Computed values

## Eu2NiSi12 (space group P4/nbm)
PBE+U results
conventional cell volume (Z = 2): 525.0 Å³

## ScIrCoSn (space group F-43m)
SevenNet-l3i5 (machine-learned potential) results
conventional cell volume: 258.1 Å³
number of atoms in the cell: 16

## trigonal Hf₃Nb₃Al₂C₄ (space group No. 156)
r²SCAN results
volume of the unit cell (12 atoms): 171.2 Å³
volume per atom: 14.27 Å³

## rhombohedral Ba₂ThAs₂ (space group No. 166)
r²SCAN+rVV10 results
volume of the conventional unit cell (hexagonal axes, Z = 3): 581.7 Å³

## orthorhombic RuVO₅ (space group No. 25)
r²SCAN+rVV10 results
cell volume V: 169.1 Å³
number of formula units Z: 2

## half-Heusler NbRuSb
r²SCAN results
cell volume V: 233.9 Å³
number of formula units Z: 4

## monoclinic La₄Ru₃ (space group No. 12)
r²SCAN results
cell volume: 691.6 Å³
number of atoms in the cell: 28

## Ca3PbO5 (space group P-43m)
HSE06 results
unit-cell volume (9 atoms): 147.5 Å³
volume per atom: 16.39 Å³

## tetragonal Ta₂W (space group No. 139)
r²SCAN results
unit cell volume: 103.4 Å³
number of formula units Z: 2
volume per atom: 17.23 Å³

## tetragonal Hf₂RuNi (space group No. 123)
PBEsol results
cell volume V: 64.31 Å³
number of formula units Z: 1
volume per atom: 16.08 Å³

## CsCa(OH)3 (space group R3c)
r²SCAN results
unit cell volume (hexagonal axes): 641.8 Å³
number of atoms in the cell: 48

## K4PdP2S8 (space group P-1)
r²SCAN+rVV10 results
conventional cell volume (Z = 1): 379.7 Å³

## orthorhombic Gd₂SnSe₅ (space group No. 55)
r²SCAN+rVV10 results
conventional cell volume (16 atoms): 385.6 Å³

## orthorhombic AgMg₂GaSe₄ (space group No. 31)
CHGNet 0.3.0 (machine-learned potential) results
volume of the conventional unit cell (Z = 2): 422.9 Å³
volume per atom: 26.43 Å³

## TlBiSn6Te8 (space group Fm-3m)
r²SCAN+rVV10 results
volume of the unit cell (Z = 4): 2071 Å³

## trigonal Cs₂FeF₆ (space group No. 164)
r²SCAN results
conventional cell volume: 162.8 Å³
number of formula units Z: 1

## trigonal K₃Lu₃SeS₅ (space group No. 157)
PET-MAD-S 1.6 (machine-learned potential) results
unit cell volume (Z = 1): 305.2 Å³
volume per atom: 25.43 Å³

## Bi2MnF8 (space group C2/m)
r²SCAN+U results
cell volume V: 269.7 Å³
number of atoms in the cell: 22

## hexagonal CaF₂ (space group No. 189)
PET-OMAD-S (machine-learned potential) results
unit cell volume: 108.0 Å³
number of formula units Z: 3

## BaAl2ON2 (space group Pca21)
r²SCAN+rVV10 results
volume of the conventional unit cell: 340.3 Å³
number of formula units Z: 4

## tetragonal TaON (space group No. 109)
r²SCAN results
unit cell volume (12 atoms): 157.0 Å³
volume per atom: 13.08 Å³

## inverse spinel CuFe₂O₄ (space group No. 74)
r²SCANh results
volume of the conventional unit cell: 292.6 Å³
number of atoms in the cell: 28

## triclinic ZnMo₆S₈ (space group No. 1)
r²SCAN results
unit cell volume: 275.7 Å³
number of atoms in the cell: 15

## tetragonal TiPd₂Zn (space group No. 139)
MACE-MPA-0 (machine-learned potential) results
conventional cell volume: 119.8 Å³
number of formula units Z: 2
volume per atom: 14.98 Å³

## Ga4Al2As3Sb3 (space group P3m1)
r²SCAN+D3(BJ) results
cell volume: 306.2 Å³
number of atoms in the cell: 12

## rhombohedral MnNi₂Zn₄ (space group No. 166)
HSE06 results
remark: doubtful
cell volume (hexagonal axes, Z = 3): 280.9 Å³

## orthorhombic SiS₂ (space group No. 33)
r²SCAN results
cell volume V: 265.9 Å³
number of formula units Z: 4
volume per atom: 22.16 Å³

## orthorhombic La₂Hg₆SiGe (space group No. 38)
HSE06 results
unit cell volume: 479.8 Å³
number of formula units Z: 2

## monoclinic Li₂SO₄
PBE results
conventional cell volume (28 atoms): 340.0 Å³
volume per atom: 12.14 Å³

## hexagonal ScGaO₃ (space group No. 194)
LDA results
cell volume V (10 atoms): 112.5 Å³
volume per atom: 11.25 Å³

## Y2Ni3Sn5 (space group Cmc21)
r²SCAN results
volume of the unit cell (Z = 4): 800.4 Å³

## orthorhombic La₂LiAuIn₄ (space group No. 38)
PET-OMat-S (machine-learned potential) results
volume of the conventional unit cell: 406.6 Å³
number of formula units Z: 2